Computed values

r²SCAN+rVV10 run on ZrInS2 [R-3m, rhombohedral] finished: states at the Fermi level = 0.44 per eV per atom
DFT (PBEsol) run on ZnPd8 [I4/mmm, tetragonal] finished: elastic constant C33 = 241.7 GPa, elastic constant C44 = 90.33 GPa, Poisson's ratio (Hill average) = 0.360, longitudinal speed of sound in a polycrystal = 4.859 km/s, transverse speed of sound in a polycrystal = 2.272 km/s, elastic Debye temperature = 313.2 K
DFT (PBEsol) run on Mn5Si3 [P63/mcm], -1% biaxial strain in the (0001) plane (remark: doubtful: the average over energy may be far from the value at the Fermi level itself, and can even change the other way) finished: density of states within about 0.4 eV of the Fermi level = 1.176 states/eV per atom
r²SCAN+rVV10 run on (001) Cs4Te2Se3S surface [Pm, monoclinic] finished: surface energy = 0.33 J/m2
r2SCAN meta-GGA run on RhCoZrMg [P4mm, tetragonal] finished: field gradient Vzz (Rh) = -4.26 ×10²¹ V/m², field gradient's asymmetry (Rh) = 0.00
r2SCAN meta-GGA run on CuBaF4 [Cmc2_1, orthorhombic], T/K = 300 finished: lattice thermal conductivity within one 100 nm grain (a) = 1.1 W/(m K), lattice thermal conductivity within one 100 nm grain (b) = 0.86 W/(m K), lattice thermal conductivity within one 100 nm grain (c) = 1.4 W/(m K)
DFT (PBEsol) run on Ge3N2O3 [Cmcm, orthorhombic] finished: static permittivity = 25.9
r²SCAN+rVV10 run on C8H8O2 [P21/c], self-trapped electron finished: trapping energy = 0.19 eV, level below conduction band = 1.15 eV, distortion energy = 0.96 eV, hopping barrier = 0.09 eV
r2SCAN meta-GGA run on ZrTeHI [R3m, rhombohedral], isolated sheet, 2 layers thick (remark: doubtful) finished: surface ionization energy = 3.44 eV
r²SCAN+rVV10 with HSE06 band edges run on barium tritelluride (BaTe3) [P-42_1m, tetragonal], missing Te atom (V_Te), Wyck. 4e, frac. coords [0.2, 0.7, 0.5] (remark: further charges may be stable) finished: zero phonon line (hole capture at charge -2) = 1.15 eV, relaxation energy (hole capture at charge -2) = 0.49 eV, mean phonon energy (hole capture at charge -2) = 5 meV, lower bound on the Huang Rhys factor (hole capture at charge -2) = 94.4, classical barrier to nonradiative capture (hole capture at charge -2) = 0.23 eV, emission peak if radiative (hole capture at charge -2) = 0.66 eV
HSE06+SOC run on BaAu2(SO4)4 [C2/m], electrons (remark: The electrons are so heavy that they may hop rather than move in bands, which the calculation assumes) finished: Seebeck coefficient at 300 K (doping 1e+18 per cm³) = -749 μV/K, Seebeck coefficient at 300 K (doping 1e+19 per cm³) = -551 μV/K, Seebeck coefficient at 300 K (doping 1e+20 per cm³) = -351 μV/K, Seebeck coefficient at 300 K (doping 1e+21 per cm³) = -142 μV/K
r²SCAN+rVV10 run on NbTiTe4 [P2/m, monoclinic] finished: plasma frequency = 3.29 eV, rms Fermi velocity = 4.37 ×10⁵ m/s, resistivity times mean free path = 20.8 ×10⁻¹⁶ Ω m², lowest plasma frequency = 1.68 eV, highest plasma frequency = 4.05 eV, resistivity times mean free path along best axis = 14.5 ×10⁻¹⁶ Ω m²